Calculated properties

At the r²SCAN+rVV10 level, C$_{12}$H$_{28}$N$_6$NiO$_6$ in P-1 shows a minimum N–H interatomic distance of 1.01 Å, a minimum H–C interatomic distance of 1.09 Å, a minimum N–O interatomic distance of 1.24 Å, a minimum C–O interatomic distance of 1.42 Å, a minimum N–C interatomic distance of 1.47 Å and a minimum N–Ni interatomic distance of 2.05 Å.

According to EDIP (force field), 27R-SiC in R3m (-0.8% biaxial strain in the (0001) plane) has a strain energy of 2.145 meV/atom and an average in-plane normal stress (+ tensile, − compressive) of -4.176 GPa.

According to DFT-r2SCAN, Na4AgF5 in Immm has a mean Bader effective charge Q$_B$ of Na of 0.89 e, a mean Bader effective charge Q$_B$ of Ag of 0.72 e and a mean Bader effective charge Q$_B$ of F of -0.86 e.

At the DFT-r2SCAN level, RuMg$_{23}$Y$_6$ in Fm-3m shows a CIELAB lightness L* of 87, a CIELAB a* of -1, a b* of 1 and a metric chroma C*$_{ab}$ of 1.

At the DFT-r2SCAN level, SmPd2Ga2 in I4/mmm shows a plasma frequency of 5.43 eV, a Fermi velocity v$_F$ (rms) of 5.71 ×10⁵ m/s, a ρ$_0$ × λ of 10.1 ×10⁻¹⁶ Ω m², a minimum plasma frequency of 5.34 eV, a Drude plasma energy (maximum over directions) of 5.61 eV and a product of resistivity and electron mean free path along the most favourable axis of 9.40 ×10⁻¹⁶ Ω m².

According to DFT-r2SCAN, Ga$_3$Ba$_5$ in I4/mcm has a Ba 5d projected DOS at the Fermi level (states/eV per Ba atom) of 0.81, a Ga 4s projected DOS at the Fermi level (states/eV per Ga atom) of 0.013 and a Ga 4p projected DOS at the Fermi level (states/eV per Ga atom) of 1.07.

At the DFT-HSE06 level, Mo$_3$Ti$_3$Ge$_2$Si in P-62m (-2% [0001] uniaxial strain) shows a wavenumber of the lowest-lying optical phonon at the Brillouin zone centre (negative if imaginary) of 133.4 cm^-1.

At the DFT-r2SCAN level, ordered Mg$_{0.5}$Zn$_{0.5}$Se in P3m1 (under 4.5 GPa) shows a lattice thermal conductivity (κ$_{xx}$ + κ$_{yy}$ + κ$_{zz}$)/3 at 300 K of 11.75 W/m·K, an in-plane (⊥ c) lattice thermal conductivity at 300 K of 12.70 W/m·K, a phonon thermal conductivity along the c-axis at 300 K of 9.848 W/m·K and an average κ$_L$ at 300 K (isotopically pure) of 12.39 W/m·K.

According to DFT-HSE06, TiNH in F-43m (remark: doubtful) has a wavenumber of the lowest-lying optical phonon at the Brillouin zone centre (negative if imaginary) of 190.5 cm^-1.

At the r²SCAN+rVV10 level, RbLa2CuS4 in Cmcm shows an effective electron mass in the a direction of 0.43 m_e, a m$_e$*[010] of 0.96 m_e and a m$_e$*[001] of 2.4 m_e.

According to r²SCAN+rVV10, SnGeSe3 in P-31m has an average interband dielectric loss factor ε″ over the 800–2500 nm band of 2.9.

According to r²SCAN with HSE06 band edges, a vacancy on the N sublattice in α-triphosphorus pentanitride in C2/c (Wyckoff site 8f, x = 0.13, y = 0.36, z = 0.19, chemical potentials fixed by the decomposition phases) (remark: further charges may be stable) has a ΔE$_f$(q = +1) with the Fermi energy at the VBM of 0.41 eV, a ΔE$_f$(q = 0) with the Fermi energy at the VBM of 2.24 eV, a ΔE$_f$(q = -1) with the Fermi energy at the VBM of 4.78 eV, a ΔE$_f$(q = -2) with the Fermi energy at the VBM of 8.94 eV and a ΔE$_f$(q = -3) with the Fermi energy at the VBM of 14.05 eV.